Computed values

r²SCAN+rVV10 predicts that tetragonal Ti<sub>2</sub>Ba<sub>3</sub>O<sub>6</sub>Br (space group P4/nmm, No. 129) has a cell volume of 389.5 Å³, a number of atoms in the cell of 24 and a volume per atom of 16.23 Å³.

r²SCAN+rVV10 gives AgBiS (space group Pnma) a cell volume (12 atoms) of 331.7 Å³.

PET-OMat-S (machine-learned potential) predicts that trigonal InAg (space group P-3m1, No. 164) has a cell volume (4 atoms) of 87.33 Å³.

PET-OMat-S (machine-learned potential) gives hexagonal magnesium sulfide (space group P6<sub>3</sub>mc, No. 186) a cell volume (Z = 10) of 462.0 Å³ and a volume per atom of 23.10 Å³.

LAK gives orthorhombic PbGeSSe (space group Pmc2<sub>1</sub>, No. 26) (remark: doubtful: it relaxed to a cell whose proportions differ from the given one's by over 8%) a cell volume of 221.4 Å³ and a number of atoms in the cell of 8.

r2SCAN gives tetragonal AgCs<sub>3</sub>Cl<sub>2</sub> (space group P4/mmm, No. 123) a cell volume of 227.6 Å³, a number of formula units Z of 1 and a volume per atom of 37.94 Å³.

PBE gives rhombohedral Mn<sub>17</sub>Er<sub>2</sub>B<sub>3</sub> (space group R-3m, No. 166) a cell volume (hexagonal axes) of 797.9 Å³, a number of formula units Z of 3 and a volume per atom of 12.09 Å³.

HSE06 gives orthorhombic TiBAsO<sub>6</sub> (space group Ima2, No. 46) a cell volume of 462.2 Å³, a number of atoms in the cell of 36 and a volume per atom of 12.84 Å³.

r2SCAN predicts that tetragonal Al<sub>4</sub>Ir<sub>8</sub>WMo<sub>2</sub>Nb (space group I4/mmm, No. 139) has a cell volume of 456.3 Å³ and a number of atoms in the cell of 32.

PBEsol predicts that triclinic AuSrF<sub>5</sub> (space group P-1, No. 2) has a cell volume (Z = 1) of 121.9 Å³.

PBEsol gives orthorhombic Co<sub>2</sub>MoVSi<sub>2</sub> (space group Pmn2<sub>1</sub>, No. 31) a cell volume of 143.8 Å³ and a number of atoms in the cell of 12.

r2SCAN gives hexagonal ReErSi<sub>3</sub> (space group P6<sub>3</sub>/mmc, No. 194) a cell volume (Z = 2) of 169.4 Å³.

PBEsol gives rhombohedral VHfCSi (space group R3m, No. 160) a cell volume (hexagonal axes) of 160.4 Å³ and a number of atoms in the cell of 12.

MACE-MPA-0 (machine-learned potential) predicts that RhRu3 (space group P-6m2) has a cell volume of 55.66 Å³ and a number of atoms in the cell of 4.

r2SCAN gives YbSb2O4Cl (space group Pnc2) a cell volume of 259.5 Å³ and a number of atoms in the cell of 16.

r2SCAN predicts that orthorhombic Rh<sub>2</sub>BaGe<sub>4</sub>S<sub>6</sub> (space group Pbca, No. 61) has a cell volume of 1042 Å³, a number of formula units Z of 4 and a volume per atom of 20.03 Å³.